First-principles data

[r2SCAN shifted to the HSE06 gap] Sc(HPO4)(H2PO4)·H2O [#14]: 589 nm refractive index for polarization 24° off the c-axis = 1.57, refractive index along the b axis at 589 nm = 1.59, real part of the refractive index at 589 nm with the electric field 30° off the a axis = 1.60
[r2SCAN shifted to the HSE06 gap] CaCu2O4 [Pmna]: refractive index n_a at 589 nm = 2.93, refractive index along the b axis at 589 nm = 2.21, n_c(589 nm) = 2.70
[r2SCAN shifted to the HSE06 gap] TbHo2TmN4 [#10]: 589 nm refractive index for polarization 31° off the c-axis = 2.93, real part of the refractive index at 589 nm with the electric field 51° off the a axis = 2.94, refractive index along the b axis at 589 nm = 2.94
[r2SCAN shifted to the HSE06 gap] BaSr2Hf2O7 [I4/mmm]: refractive index perpendicular to the c axis at 589 nm = 1.96, n_c(589 nm) = 1.99